Calculations on Li2ReCl6 (space group R-3) with r2SCAN+rVV10 yield a Cl quadrupolar asymmetry parameter η_Q of 0.05, a Cl quadrupolar coupling constant C_Q (absolute value) of 27.2 MHz and a max. NQR freq. (Cl) of 13.6 MHz.